Computed values

Q: What does MACE-MPA-0 (machine-learned potential) give for Fe1 Ga2 Ge2 W1 in P-4m2, no. 115?
A: The unit cell volume (Z = 1) is 93.65 Å³ and the volume per atom is 15.61 Å³.

Task: estimate the r²SCAN result for Ca1 Li1 Na1 Pd2 in Pnma, no. 62.
Answer: unit cell volume (20 atoms) 410.0 Å³

Task: estimate the optB86b-vdW result for C4 Ti1 V3 in Cmmm, no. 65.
Answer: unit cell volume 146.9 Å³ and number of atoms in the cell 16

Task: estimate the MACE-MPA-0+D3(BJ) (machine-learned potential) result for O8 Sn3 Ti1 in Immm, no. 71.
Answer: unit cell volume (24 atoms) 285.4 Å³ and volume per atom 11.89 Å³

Task: estimate the r²SCAN+rVV10 result for TiTaS3Se in P3m1.
Answer: unit cell volume (Z = 1) 120.2 Å³

Q: What does r²SCAN give for Li2HPO4 in Pmn21?
A: The unit cell volume (Z = 2) is 157.8 Å³.

Q: What does r²SCAN give for β-Zr in Im-3m, no. 229?
A: The unit cell volume (2 atoms) is 45.84 Å³.

Task: estimate the r²SCAN+rVV10 result for Cd1 Mg2 S4 Zn1 in I-42m, no. 121.
Answer: unit cell volume 355.8 Å³, number of formula units Z 2 and volume per atom 22.24 Å³

Q: What does r²SCAN+SOC give for Ca1 Cu1 Sb1 in P4/nmm, no. 129?
A: The unit cell volume is 137.3 Å³ and the number of formula units Z is 2.

Task: estimate the r²SCAN+U+rVV10 result for As4 F25 Fe2 H3 O2 in Pm, no. 6.
Answer: unit cell volume (36 atoms) 451.8 Å³ and volume per atom 12.55 Å³

Task: estimate the PET-OMAD-S (machine-learned potential) result for Hf1 Mg1 O3 in R3c, no. 161.
Answer: unit cell volume (hexagonal axes, Z = 6) 338.0 Å³ and volume per atom 11.27 Å³

Q: What does PET-OMat-S+D3(BJ) (machine-learned potential) give for C4H5N3Se in P-1, no. 2?
A: The unit cell volume (Z = 2) is 281.3 Å³.

Task: estimate the r²SCAN result for O3 Ti1 Zr2 in P-6, no. 174.
Answer: unit cell volume 71.76 Å³ and number of formula units Z 1

Task: estimate the GGA-PBE result for LaZnSbS in P4/nmm.
Answer: unit cell volume (Z = 2) 205.4 Å³

Q: What does r²SCAN give for V2O2N in Cc?
A: The unit cell volume is 195.8 Å³ and the number of formula units Z is 4.

Task: estimate the GGA-PBEsol result for Cs2 Se1 Te2 in Cmc2_1, no. 36.
Answer: unit cell volume 814.9 Å³ and number of atoms in the cell 20

Task: estimate the r²SCAN+rVV10 result for RbUS4 in C2/c.
Answer: unit cell volume 699.1 Å³, number of formula units Z 4 and volume per atom 29.13 Å³

Task: estimate the LDA result for Ge3 Pb1 in P3m1, no. 156.
Answer: unit cell volume 104.3 Å³ and number of atoms in the cell 4

Q: What does r²SCAN give for Pb1 Te2 Zn1 in R-3m, no. 166?
A: The unit cell volume (hexagonal axes, Z = 3) is 345.4 Å³.

Task: estimate the r²SCAN result for Ga1 N6 Sc1 Y4 in C2/m, no. 12.
Answer: unit cell volume 322.1 Å³, number of formula units Z 2 and volume per atom 13.42 Å³

Q: What does MACE-MPA-0+D3(BJ) (machine-learned potential) give for KBiTi2O6 in P4mm?
A: The unit cell volume (10 atoms) is 124.9 Å³.

Task: estimate the r²SCANh result for Ag15Ge2P15N32 in P2.
Answer: unit cell volume (64 atoms) 710.4 Å³

Q: What does r²SCAN+U give for K2 Mo4 O11 in Cc, no. 9?
A: The unit cell volume is 837.8 Å³ and the number of atoms in the cell is 68.

Q: What does HSE06+D3 give for Ti2F3Br3 in Amm2?
A: The unit cell volume is 388.1 Å³, the number of atoms in the cell is 16 and the volume per atom is 24.25 Å³.